- RhCo$_{4}$ (I4/m): r2SCAN (remark: doubtful: it includes the strain energy of another functional's geometry) formation energy per atom 0.0 eV atom⁻¹
- Ga$_{5}$AlP$_{6}$ (C222): HSE06 formation energy per atom -0.6 eV atom⁻¹
- La$_{3}$SeO$_{3}$ (R$\bar{3}$): PBEsol+D3(BJ) (remark: doubtful: it includes the strain energy of another functional's geometry) formation energy per atom -3.2 eV atom⁻¹
- Mg$_{3}$Au$_{4}$Al (P4/mmm): optB86b-vdW formation energy per atom -0.6 eV atom⁻¹
- CsCaP (P4/nmm): mBEEF formation energy per atom -0.9 eV atom⁻¹
- Ni$_{3}$Cu$_{13}$ (Im$\bar{3}$m): r2SCAN formation energy per atom 0.0 eV atom⁻¹
- Sr$_{2}$IrZnC (P4/mmm): MACE-MPA-0 (machine-learned potential) formation energy per atom -0.2 eV atom⁻¹
- Sr$_{2}$PtAu$_{3}$Ga$_{4}$ (P$\bar{4}$m2): r2SCAN formation energy per atom -0.7 eV atom⁻¹
- Ca$_{2}$Pt$_{2}$GaSn$_{3}$ (Cm): r2SCAN formation energy per atom -0.8 eV atom⁻¹
- Pd$_{5}$ZnIn$_{2}$ (Pbam): r2SCAN formation energy per atom -0.6 eV atom⁻¹
- V$_{12}$Pt$_{3}$Si (Pmmm): r2SCAN formation energy per atom -0.5 eV atom⁻¹
- SrCaAuAg (F$\bar{4}$3m): r2SCAN formation energy per atom -0.5 eV atom⁻¹
- Ti$_{3}$V$_{3}$Sb$_{2}$ (Pmm2): r2SCAN formation energy per atom -0.3 eV atom⁻¹
- Ni$_{2}$B (I4/mcm): BEEF-vdW, with its ensemble's spread formation energy per atom -0.3 eV atom⁻¹; vs experimental value: formation enthalpy = -63.8 kJ/mol (tetragonal, 298 K)
- MgMnPd (P4/mmm): r2SCAN formation energy per atom -0.4 eV atom⁻¹
- AlCl6In2Na (#164): r2SCAN+rVV10 formation energy per atom -1.6 eV atom⁻¹
- In$_{2}$GaAsSb$_{2}$ (Imm2): PET-MAD-S 1.6 (machine-learned potential) formation energy per atom -0.3 eV atom⁻¹
- ScFeCo2Sb2 (Pmn21): BEEF-vdW (remark: doubtful: it includes the strain energy of another functional's geometry) formation energy per atom -0.3 eV atom⁻¹
- Ba$_{8}$Sb$_{5}$Br (I$\bar{4}$): r2SCAN+rVV10 formation energy per atom -1.5 eV atom⁻¹
- BiMnO$_{4}$ (I4$_{1}$/amd): r2SCAN+U formation energy per atom -1.4 eV atom⁻¹
- CaY$_{2}$Pt$_{3}$ (P4/mmm): PET-OMat-S (machine-learned potential) formation energy per atom -1.1 eV atom⁻¹
- TaCo3Ga2 (P-3m1): r2SCAN formation energy per atom -0.3 eV atom⁻¹
- CdCl6Hf (#163): r2SCAN+rVV10 formation energy per atom -1.9 eV atom⁻¹
- HfZr2PdCu2Al3 (Amm2): r2SCAN formation energy per atom -0.6 eV atom⁻¹
- C$_{4}$H$_{5}$O$_{3}$F$_{3}$ (P$\bar{1}$): r2SCAN+rVV10 formation energy per atom -1.0 eV atom⁻¹
- NdIrP (I41md): MS-B86bl (remark: doubtful: it includes the strain energy of another functional's geometry) formation energy per atom -1.2 eV atom⁻¹
- PbHg$_{2}$ZnTe$_{4}$ (P$\bar{4}$m2): PET-MAD-S 1.6+D3(BJ) (machine-learned potential) formation energy per atom -0.3 eV atom⁻¹
- TiZr$_{2}$ (P6/mmm): SOGGA formation energy per atom 0.0 eV atom⁻¹
- Hf$_{6}$PtSn (Pm$\bar{3}$): r2SCAN formation energy per atom -0.4 eV atom⁻¹
- Mo$_{2}$SiSe$_{2}$S$_{4}$ (C2/m): optB86b-vdW formation energy per atom -0.8 eV atom⁻¹
- BaInBi (P3m1): r2SCAN+rVV10 formation energy per atom -0.8 eV atom⁻¹
- C$_{8}$H$_{7}$Br$_{3}$N$_{2}$O$_{3}$ (P$\bar{1}$): r2SCAN+rVV10 formation energy per atom -0.3 eV atom⁻¹